Calculated properties

r2SCAN gives orthorhombic Au<sub>3</sub>Mg<sub>5</sub>Ba (Cmcm) a density of states at the Fermi energy of 0.53 per eV per atom.

r2SCAN gives La12ScAl3 (P4/mmm) a density of states at the Fermi energy of 1.28 per eV per atom.

r²SCAN+rVV10 predicts that monoclinic Mn<sub>5</sub>Te<sub>8</sub> (C2/m) has a density of states at the Fermi energy of 0.37 per eV per atom.

r2SCAN predicts that LaHf2Ni9 (R-3m) has a density of states at the Fermi energy of 0.75 per eV per atom.

r2SCAN predicts that Sr5Rh2Sb (I4/mcm) has a density of states at the Fermi energy of 0.42 per eV per atom.

r2SCAN predicts that cubic AuPdSr<sub>6</sub>Ba<sub>2</sub> (Fm-3m) has a density of states at the Fermi energy of 0.66 per eV per atom.

r2SCAN gives monoclinic FeCo<sub>2</sub>Se<sub>4</sub> (C2/m) a density of states at the Fermi energy of 0.27 per eV per atom.

r2SCAN predicts that Y2Pd2Ag (P4/mbm) has a density of states at the Fermi energy of 0.53 per eV per atom.

r2SCAN predicts that orthorhombic Ga<sub>3</sub>MgY (Cmcm) has a density of states at the Fermi energy of 0.37 per eV per atom.

r2SCAN predicts that orthorhombic Ni<sub>5</sub>SrGe<sub>3</sub> (Cmcm) has a density of states at the Fermi energy of 0.48 per eV per atom.

r2SCAN gives orthorhombic Ni<sub>2</sub>As (Cmc2<sub>1</sub>) a density of states at the Fermi energy of 0.34 per eV per atom.

r2SCAN gives monoclinic CuNi<sub>2</sub>Sc<sub>2</sub> (C2/c) a density of states at the Fermi energy of 0.60 per eV per atom.

r2SCAN predicts that trigonal Ni<sub>2</sub>LaBaP<sub>2</sub> (P-3m1) has a density of states at the Fermi energy of 0.35 per eV per atom.

r2SCAN predicts that hexagonal Sn<sub>3</sub>ZnSr<sub>2</sub> (P6<sub>3</sub>/mmc) has a density of states at the Fermi energy of 0.073 per eV per atom.

r2SCAN gives monoclinic Ag<sub>2</sub>PtPd<sub>6</sub> (C2/m) a density of states at the Fermi energy of 1.10 per eV per atom.

r2SCAN predicts that rhombohedral Ag<sub>2</sub>Mg<sub>15</sub>Sr<sub>2</sub> (R-3m) has a density of states at the Fermi energy of 0.46 per eV per atom.